Calculations on BiLa$_3$O$_6$ (R$\bar{3}$, No. 148) with r²SCAN shifted to the HSE06 gap yield an energy at which direct absorption first reaches 1 per micrometre of 4.03 eV, a calculated excess of the optical onset over the energy gap of 0.16 eV, an energy at which direct absorption first reaches 10 per micrometre of 4.45 eV, an absorption coefficient at 589 nm from direct transitions of 0.00 per μm and a maximum theoretical PV efficiency for a 0.5-micrometer-thick absorber (direct absorption only) of 0.0 %.

With HSE06 + SOC, we obtain for free holes in baylissite (K$_2$Mg(CO$_3$)$_2$·4H$_2$O) (remark: The holes are so heavy that they may hop rather than move in bands, which the calculation assumes) a thermopower at 300 K for a doping level of 1e+18 cm⁻³ of 837 uV/K, a thermopower at 300 K for a doping level of 1e+19 cm⁻³ of 639 uV/K, a thermopower at 300 K for a doping level of 1e+20 cm⁻³ of 440 uV/K and a thermopower at 300 K for a doping level of 1e+21 cm⁻³ of 242 uV/K.

With r²SCAN, we obtain for a (100) slab of cubic Laves phase Rh$_2$La (2 Rh termination above La) an electron work function of 3.83 eV.

With r²SCAN, we obtain for CuErO$_3$ (Pbcm, No. 57) an E$_f$ of -2.34 eV/atom.

With r²SCAN+rVV10, we obtain for Fm-3m Pt(110) on P63mc GaN(11-20), fit 2 a closest atomic contact across the interface of 2.07 angstrom and a dipole potential step across the interface of 0.594 eV.

Calculations on NaLi2YAs2 (P-3m1) with HSE yield a calculated E$_g$ (direct) of 2.00 eV and a calculated energy gap including spin-orbit interaction of 0.83 eV.

With r²SCAN+rVV10, we obtain for MgSrCs$_2$As$_2$ (P$\bar{4}$m2, No. 115) a distance to the convex hull of 57 meV/atom, a cohesive energy of 2.79 eV/atom and a calculated density of 4.14 g/cm3.

With r²SCAN, we obtain for Heusler Pd2ZrAl (Fm-3m) a volume per atom of 16.6 Å3/atom.

With r²SCAN, we obtain for Mn2Au (I4/mmm) a relative change in magnetic moment per unit volumetric strain, (dM/M)/(dV/V) of 0.50 and a B of 111 GPa.

With rVV10, we obtain for GeTe2 (I4/mmm) a volume per atom of 31.5 Å3/atom.

With BEEF-vdW, we obtain for Hg$_3$Tl$_2$S$_4$ (C2/c, No. 15) (remark: it relaxed far from the starting structure) a length of lattice vector a of 12.220 angstrom, a b of 6.857 angstrom, a c-axis lattice parameter of 14.077 angstrom and a unit-cell angle β of 108.70 deg.

Calculations on a Cu$_3$Sn(001) (Pmmn)/TeO$_3$(11$\bar{2}$0) (R$\bar{3}$c) Schottky contact with r²SCAN+rVV10 with HSE06 band edges (remark: this method failed a lab check: a barrier's change between two metals on one substrate) yield an n-type barrier height of -0.194 eV and a p-type barrier height of 3.34 eV.

With r²SCAN, we obtain for Ge$_2$IrO$_6$ (P4$_2$/mnm, No. 136) a calculated density of 8.14 g/cm3, a decomposition energy ΔE$_d$ (compound minus competing phases) of 52 meV/atom and a cohesive energy of 5.02 eV/atom.

Measurements on RbCoF3 (Pm-3m) find a Néel temperature of 100 K (perovskite) and a Curie-Weiss temperature of -180 K. Calculations on cubic perovskite rubidium cobalt trifluoride with r²SCAN+U yield a Néel temperature T$_N$ of 118 K, a T$_{ord}$ (mean field) of 167 K, a Θ$_{CW}$ of -179 K, a width of the magnon spectrum of 29 meV and a highest magnon speed of 10 km/s.

Calculations on Ni$_3$Sb (I4/mmm, No. 139) with r²SCAN yield a maximum atomic magnetic moment μ$_{max}$ of 0.18 μ_B, a net magnetization of 0.00 T and an absolute spin polarisation at the Fermi level of 5 %.

Calculations on NiCu$_2$Se$_4$ (P$\bar{1}$, No. 2) with HSE yield a max abs(m) in Ni atomic spheres of 1.21 μ_B.

Calculations on Mg$_2$LaGe$_2$ (I4/mmm, No. 139) with r²SCAN yield a La 5d PDOS at E$_F$ (states/eV/La atom) of 0.90, a La 4f PDOS at E$_F$ (states/eV/La atom) of 0.12, a Ge 4s PDOS at E$_F$ (states/eV/Ge atom) of 0.058 and a Ge 4p PDOS at E$_F$ (states/eV/Ge atom) of 0.36.

With r²SCAN, we obtain for Li5RhO4 (P2/m) a volume per atom of 8.3 Å3/atom.

With r²SCAN with HSE06 band edges, we obtain for $\mathrm{Al_{C}}$ in rhombohedral tetraboron carbide (R$\bar{3}$m, No. 166) (Wyckoff site 3a, x = 0, y = 0, z = 0) a zero-phonon line for hole capture in charge state -1 of 2.04 eV, a lattice relaxation energy for hole capture by the -1 charge state of 0.20 eV, a mean energy of the phonons coupled to hole capture by a centre of charge -1 of 77 meV, a ΔE$_b$ (classical, nonradiative hole capture, q = -1) of 4.33 eV, a PL band maximum ħω_max for radiative capture of a VBM hole in charge state -1 of 1.84 eV and a photoluminescence linewidth at 300 K for recombination of a valence-band hole with the defect in charge state -1 of 0.30 eV.

Calculations on $\mathrm{Dy_{Cd}}$ in SnCdCu$_2$Se$_2$S$_2$ (C2, No. 5) with r²SCAN with HSE06 band edges (remark: 4f levels left out) yield a (+1/0) defect level above the top of the valence band of 0.85 eV and a (+1/0) defect level below the bottom of the conduction band of 0.01 eV.

With r²SCAN+rVV10, we obtain for UTl$_4$Se$_5$ (I4/m, No. 87) a calculated E$_g$^dir (with SOC) of 0.56 eV.

With r²SCAN+rVV10, we obtain for Ba$_3$SeF$_3$ (R$\bar{3}$, No. 148) a distance to the convex hull of 65 meV/atom, a cohesive energy of 5.05 eV/atom and a calculated density of 4.72 g/cm3.

With r²SCAN+rVV10 shifted to the HSE06 gap, we obtain for C$_{20}$H$_{20}$S$_4$Sn (I$\bar{4}$, No. 82) a n$_{⊥c}$ (λ = 589 nm) of 1.84 and an index of refraction along c at a wavelength of 589 nm of 1.98.

Calculations on Heusler InPd$_2$Mn with HSE yield a lowest optical phonon frequency at Γ (imaginary shown as negative) of 111.1 cm^-1.